{"compound": "Ag2GaAlO4", "space_group": "Pmma", "method": "PBEsol", "elastic-constant Debye temperature T_D [K]": 426.0}